{"formula": "CaTaN2", "sg": "P63/mmc", "xc": "r²SCAN", "cell volume V [Å³]": 192.2, "number of atoms in the cell": 16}
{"formula": "indium gallium aluminum oxide InGa2AlO6", "sg": "R3", "xc": "SevenNet-0 (machine-learned potential)", "unit-cell volume (hexagonal axes, 30 atoms) [Å³]": 312.1}
{"formula": "Sr2ScO3H", "sg": "I4mm", "xc": "r²SCAN", "unit-cell volume [Å³]": 209.9, "number of formula units Z": 2, "volume per atom [Å³]": 14.99}
{"formula": "Zn16Si16As16P15N", "sg": "C2", "xc": "r2SCANh", "unit cell volume [Å³]": 2527, "number of atoms in the cell": 128}
{"formula": "C5H8ClN5O6", "sg": "P-1", "xc": "r2SCAN+rVV10", "volume of the unit cell (50 atoms) [Å³]": 449.5}
{"formula": "CdGePAs", "sg": "Cc", "xc": "SevenNet-l3i5 (machine-learned potential)", "volume of the unit cell [Å³]": 395.8, "number of atoms in the cell": 16, "volume per atom [Å³]": 24.74}
{"formula": "AlInGa2N3As", "sg": "Cm", "xc": "HSE", "volume of the unit cell [Å³]": 230.6, "number of formula units Z": 2}
{"formula": "B1 GeC", "xc": "PET-MAD-S 1.6 (machine-learned potential)", "cell volume V [Å³]": 81.49, "number of formula units Z": 4, "volume per atom [Å³]": 10.19}